monolayer PdSe2 on RhTe2; r²SCAN+rVV10; work of adhesion W_adh for rigid separation: 0.330 J/m2; monolayer–substrate separation: 3.09 angstrom; work function Φ of the contact: 5.18 eV